r2SCAN meta-GGA predicts that KHg2InSe4 (I222) has a unit cell volume of 503.5 Å³, a number of atoms in the cell of 16 and a volume per atom of 31.47 Å³.
r2SCAN meta-GGA gives Al2Ge2S7 (Pmn21) a unit cell volume (22 atoms) of 563.6 Å³ and a volume per atom of 25.62 Å³.
DFT-LDA predicts that Ga2B2N3Sb (Pmm2) has a unit cell volume (Z = 1) of 115.0 Å³ and a volume per atom of 14.37 Å³.
r2SCAN meta-GGA predicts that SrGaAlSe4 (P4/nbm) has a unit cell volume (Z = 2) of 379.5 Å³ and a volume per atom of 27.11 Å³.
r2SCAN meta-GGA gives Zn5TeSe4 (R3m) a unit cell volume (hexagonal axes) of 715.8 Å³ and a number of atoms in the cell of 30.
r2SCAN meta-GGA gives Zr3B4C (R-3m) a unit cell volume (hexagonal axes, Z = 3) of 264.0 Å³.
r2SCAN+rVV10 gives InGa4P3As2 (R3m) a unit cell volume (hexagonal axes) of 662.7 Å³ and a number of atoms in the cell of 30.
DFT (PBEsol) gives β-Mg2P2O7 (C2/m) a unit cell volume (22 atoms) of 235.8 Å³.
r2SCAN meta-GGA gives wurtzite CdS (P63mc) a unit cell volume of 101.6 Å³ and a number of atoms in the cell of 4.
HSE06 hybrid DFT predicts that La4Ti3O12 (R-3) has a unit cell volume (hexagonal axes, 57 atoms) of 696.5 Å³.
DFT (PBEsol) predicts that SrHf3N4 (P63/mmc) has a unit cell volume (16 atoms) of 200.8 Å³.
r2SCAN meta-GGA gives Sc7As3Se6 (P4/mmm) a unit cell volume of 722.2 Å³, a number of formula units Z of 2 and a volume per atom of 22.57 Å³.
r2SCAN+U gives Li3Co2Fe3O8 (Im-3m) a unit cell volume of 597.8 Å³ and a number of formula units Z of 4.
MS-PBEl predicts that Zr5Ag (P4/mmm) has a unit cell volume (6 atoms) of 132.9 Å³.
rev-vdW-DF2 predicts that K2NiF4-type K2ZnF4 has a unit cell volume of 217.8 Å³ and a number of formula units Z of 2.
PET-MAD-S 1.6+D3(BJ) (machine-learned potential) gives LaH2Br (R-3m) a unit cell volume (hexagonal axes) of 444.8 Å³ and a number of atoms in the cell of 24.